Calculated properties

[r²SCAN+rVV10] Mg₅SiAs₂ (space group I4̄m2, no. 119): E_form = -0.52 eV per atom
[PBEsol] Ga₂SbP (space group P4̄m2, no. 115): bulk modulus B0 = 65 GPa
[r²SCAN+U] K₃CeF₇ (space group Pmn2₁, no. 31): net magnetization = 0.00 μB per atom
[r2SCAN] RbKAgMgF₆ (space group P4mm, no. 99): E_form = -2.78 eV per atom